Rb3TlO3 (#12) by r2SCAN -> formation energy -1.20 eV per atom
amorphous As35Sb31Se21Te13 by r²SCAN+rVV10 (remark: a learned potential made the glass; its conductivities tend to be high) -> Cahill minimum lattice thermal conductivity at 300 K 0.28 W/m·K, high-T Cahill-Watson-Pohl minimum thermal conductivity 0.29 W/m·K, longitudinal sound speed c_L 2.38 km/s, shear wave velocity 1.30 km/s
(100) SrRh2Ga2 surface (#129), film thickness 4.3 Å by HSE06 (remark: doubtful: it includes the strain energy of another functional's geometry) -> γ_surf 1.04 J/m2
La13Gd3O24 (#1) by r2SCAN -> C11 189 GPa, C12 88.7 GPa, C13 88.5 GPa, C22 184 GPa, C23 94.5 GPa, C33 187 GPa